## Sc₂MgRh₃ (space group P3̄m1)
DFT (r2SCAN) results
convex hull distance ΔE_hull: 6 meV/atom
atomisation energy per atom: 5.28 eV per atom
DOS(EF): 0.30 per eV per atom
unrenormalized Sommerfeld coefficient γ0: 4.26 mJ/(mol K²)
density: 7.35 g cm⁻³

## YCu₄P₂ (space group P4₂/mnm)
DFT (r2SCAN) results
convex hull distance ΔE_hull: 0.0 meV/atom
atomisation energy per atom: 4.39 eV per atom
DOS(EF): 0.23 per eV per atom
unrenormalized Sommerfeld coefficient γ0: 3.85 mJ/(mol K²)
density: 6.85 g cm⁻³

## amorphous B40Mo37W13N10
DFT (r2SCAN) results
remark: a learned potential made the glass
Fermi-level density of states: 0.41 per eV per atom
band-structure Sommerfeld coefficient γ_band: 1.15 ×10⁻⁴ k_B/K per atom

## Sc₅RuIn₄ (space group P4/mmm)
DFT (r2SCAN) results
convex hull distance ΔE_hull: 8 meV/atom
atomisation energy per atom: 4.19 eV per atom
DOS(EF): 0.53 per eV per atom
unrenormalized Sommerfeld coefficient γ0: 12.4 mJ/(mol K²)
density: 6.15 g cm⁻³

## BaMgIn₂ (space group R3̄m)
DFT (r2SCAN) results
convex hull distance ΔE_hull: 82 meV/atom
atomisation energy per atom: 2.56 eV per atom
DOS(EF): 0.51 per eV per atom
unrenormalized Sommerfeld coefficient γ0: 4.76 mJ/(mol K²)
density: 4.94 g cm⁻³

## AlRuO4 (space group P21/c)
DFT (r2SCAN) results
constant-volume heat capacity at 50 K: 5.4 J/(mol K)
constant-volume heat capacity at 100 K: 27.0 J/(mol K)
constant-volume heat capacity at 200 K: 73.8 J/(mol K)
constant-volume heat capacity at 298 K: 103.2 J/(mol K)
constant-volume heat capacity at 600 K: 135.0 J/(mol K)
constant-volume heat capacity at 1000 K: 144.0 J/(mol K)

## Pt3Ag4 (space group C2/m)
DFT (r2SCAN) results
convex hull distance ΔE_hull: 30 meV/atom
atomisation energy per atom: 4.12 eV per atom
DOS(EF): 0.41 per eV per atom
unrenormalized Sommerfeld coefficient γ0: 6.79 mJ/(mol K²)
density: 14.82 g cm⁻³
formation enthalpy with spin-orbit coupling: -0.028 eV per atom

## L12 PtCo₃
PBEsol+DMFT results
γ: 60.96 mJ/(mol K²)

## DyMg₃ (space group Fm3̄m)
r2SCAN, quasi-harmonic to first order, at constant pressure, with the electrons' part, if any results
r2SCAN-calculated heat capacity Cp at 300 K: 97.2 J/(mol K)

## Y3Pd4Ga4 (space group Immm)
DFT (r2SCAN) results
convex hull distance ΔE_hull: 27 meV/atom
atomisation energy per atom: 4.52 eV per atom
DOS(EF): 0.58 per eV per atom
unrenormalized Sommerfeld coefficient γ0: 15.2 mJ/(mol K²)
density: 7.75 g cm⁻³

## CaPdPt (space group Imma)
DFT (r2SCAN) results
convex hull distance ΔE_hull: 0.0 meV/atom
atomisation energy per atom: 4.83 eV per atom
DOS(EF): 0.62 per eV per atom
unrenormalized Sommerfeld coefficient γ0: 4.38 mJ/(mol K²)
density: 10.11 g cm⁻³
formation enthalpy with spin-orbit coupling: -0.862 eV per atom

## Rb₂NaRuF₆(110) slab (space group Fm3̄m), 9.0 Å film
PBEsol+DMFT results
remark: doubtful: the result may have an error that comes from the set-up or the analysis
γ: 42.59 mJ/(mol K²)

## CsYb₃Se₄ (space group P6₃/mmc)
r2SCAN+rVV10 results
convex hull distance ΔE_hull: 0.0 meV/atom
atomisation energy per atom: 4.42 eV per atom
DOS(EF): 1.56 per eV per atom
unrenormalized Sommerfeld coefficient γ0: 29.36 mJ/(mol K²)
density: 7.11 g cm⁻³
formation enthalpy with spin-orbit coupling: -2.149 eV per atom

## TiCo₂Ni₆ (space group C2/m)
DFT (r2SCAN) results
convex hull distance ΔE_hull: 110 meV/atom
atomisation energy per atom: 4.78 eV per atom
DOS(EF): 0.99 per eV per atom
unrenormalized Sommerfeld coefficient γ0: 21.06 mJ/(mol K²)
density: 8.63 g cm⁻³

## Mg₃In₃Sn (space group P6₃/m)
DFT (r2SCAN) results
convex hull distance ΔE_hull: 142 meV/atom
atomisation energy per atom: 2.24 eV per atom
DOS(EF): 0.45 per eV per atom
unrenormalized Sommerfeld coefficient γ0: 7.35 mJ/(mol K²)
density: 5.25 g cm⁻³
formation enthalpy with spin-orbit coupling: -0.018 eV per atom

## amorphous Co62P24B14
DFT (r2SCAN) results
remark: a learned potential made the glass
vibrational entropy at 300 K: 2.83 k_B per atom
zero-point energy (ZPE): 51.9 meV/atom